First-principles data

r2SCAN meta-GGA gives RuPtGa3 (space group I4mm) a volume of the conventional unit cell (Z = 2) of 143.6 Å³.

r2SCAN+U predicts that Li5Mn7O16 (space group P2/m) has a volume of the conventional unit cell (28 atoms) of 271.6 Å³.